Calculated properties

Heusler Co₂MnGa (Fm-3m) by r2SCAN -> average Co vibrational frequency ω_av 215 cm^-1, average Mn vibrational frequency ω_av 235 cm^-1, average Ga vibrational frequency ω_av 196 cm^-1
RbH₃P₂O₆ (P-1) by HSE06 -> calculated E_g 7.33 eV